Na₂BaAg₂Sb₂ (space group R-3m) by r²SCAN+rVV10 -> Sb 5p electron count per atom (filled states) 4.6, occupied Sb 5p band centre relative to the VBM -2.33 eV
Pd3Au3InAl2 (space group P-62m) by r²SCAN -> density of states at the Fermi level 0.21 per eV per atom
Cs₃K₂UO₆ (space group C2/m) by r²SCAN -> Cs 5p electron count per atom (filled states) 5.9, centroid of the occupied Cs 5p PDOS (E_F = 0) -7.91 eV, K 3p electron count per atom (filled states) 6.0, centroid of the occupied K 3p PDOS (E_F = 0) -12.29 eV, U 6d electron count per atom (filled states) 1.8, centroid of the occupied U 6d PDOS (E_F = 0) -2.53 eV
amorphous Si65Na30B5 oxide by r²SCAN+rVV10 (remark: a learned potential made the glass) -> clamped-ion relative permittivity 2.26, static dielectric constant (electronic + ionic) 5.53